Simulation summary

tetragonal niobium selenide Nb₅Se₄ in I4/m by PET-OMAD-S (machine-learned potential) => volume of the conventional unit cell (18 atoms) 330.2 Å³, volume per atom 18.35 Å³
monoclinic gadolinium scandium oxide in P2₁/m by MACE-MPA-0 (machine-learned potential) => unit cell volume (10 atoms) 146.9 Å³, volume per atom 14.69 Å³